Calculations on MnZnOS in P3m1 with LDA+U (remark: another spin order may be lower) yield a total spin moment of 5.0 μB/formula unit.
With DFT (PBEsol), we obtain for HfTi2TaO8 in Imm2 (remark: another spin order may be lower) a total magnetic moment of 0.97 μB per formula unit.
Calculations on WReSe4 in P-6m2 with PBE+D3(BJ) yield a magnetic moment of 0.39 μB per formula unit.
Calculations on Li4Ag2Ga in Cmmm with r2SCAN+rVV10 yield a net moment of 0.00 μB/formula unit.
Calculations on Sr16CuZr7O32 in P2/m with r2SCAN0 (remark: the magnetic order is undecided) yield a net magnetic moment per formula unit of 1.00 μB.
With LAK, we obtain for SbVAs2I2 in P-6m2 (remark: another spin order may be lower) a net magnetic moment of 1.05 μB/formula unit.
Calculations on Al2SiO5 in I41/amd with HSE06 hybrid DFT yield a magnetic moment of 0.00 μB/formula unit.
With r2SCAN meta-GGA, we obtain for RuCo3Ni4Ge4 in P3m1 (remark: another spin order may be lower) a total spin moment of 3.57 μB per formula unit.
With DFT (PBEsol), we obtain for Mn2Ga2Si in P-3m1 a magnetic moment of 3.53 μB/formula unit.
With r2SCAN meta-GGA, we obtain for Co5PbGe in P4/mmm (remark: doubtful: the cell isn't fully relaxed; another spin order may be lower) a total magnetic moment of 7.87 μB per formula unit.
With DFT (PBE), we obtain for Co3Cu4Al in P3m1 (remark: another spin order may be lower) a magnetic moment of 4.80 μB per formula unit.
With r2SCAN meta-GGA, we obtain for NaCaPt2Ge in C2 a net magnetic moment per formula unit of 0.00 μB.
With DFT-LDA, we obtain for GeCrTe3 in R-3 a net magnetic moment per formula unit of 2.98 μB.
Calculations on NaHg2ScO4 in C2/m with r2SCAN meta-GGA yield a total magnetic moment of 0.00 μB per formula unit.
With r2SCAN meta-GGA, we obtain for LiMn4As3 in I-4m2 a net magnetic moment of 0.00 μB/formula unit.
With PBE0, we obtain for rutile osmium dioxide (remark: in its own antiferromagnetic order) a total magnetic moment of 0.00 μB per formula unit.
With r2SCAN meta-GGA, we obtain for YFeNi in Imma a net magnetic moment per formula unit of 2.34 μB.
Calculations on Cs2PuBr4 in I4/mmm with r2SCAN+rVV10 yield a total magnetic moment of 6.00 μB/formula unit.
With WC, we obtain for SrAuMnAs2 in I-4m2 (remark: another spin order may be lower) a net magnetic moment of 4.02 μB/formula unit.
Calculations on GeOCl2 in Pna21 with HSE06 hybrid DFT yield a magnetic moment of 0.00 μB per formula unit.
With HISS, we obtain for KLiMnCl6 in P312 (remark: another spin order may be lower) a magnetic moment of 3.00 μB per formula unit.
Calculations on LiPdCrO4 in Imma with r2SCAN+U yield a total magnetic moment of 0.00 μB/formula unit.
Calculations on Lu2Pd4ZnSn in P4/mmm with DFT (PBE) yield a total spin moment of 0.00 μB/formula unit.
Calculations on FeTe in P63/mmc with WC (remark: other calculations of this phase find no net moment) yield a net magnetic moment of 2.28 μB per formula unit.
With r2SCAN meta-GGA, we obtain for SrScO in P-1 (remark: the magnetic order is undecided) a magnetic moment of 0.08 μB/formula unit.
With r2SCAN meta-GGA, we obtain for TiMoIr6 in Fm-3m a net moment of 0.00 μB per formula unit.
Calculations on Np2SO in P4/mmm with LDA+U (remark: another spin order may be lower) yield a net magnetic moment of 8.68 μB/formula unit.
With r2SCAN+rVV10, we obtain for GeSi3 in P-4m2 a total magnetic moment of 0.00 μB/formula unit.
Calculations on Ta3VB8 in P6/mmm with r2SCAN meta-GGA yield a magnetic moment of 0.00 μB/formula unit.
With r2SCAN meta-GGA, we obtain for VSn2S6 in P-3m1 (remark: another spin order may be lower) a magnetic moment per formula unit of 1.00 μB.
Calculations on ZrMnAu2 in C2/m with r2SCAN meta-GGA yield a magnetic moment of 0.00 μB/formula unit.
Calculations on RbReF5 in P4/mmm with r2SCAN+rVV10 yield a net moment of 0.00 μB per formula unit.